Computed values

* MnAlSiO5 [Pnnm]: r2SCAN+U, with HSE06's ε∞ static k value 7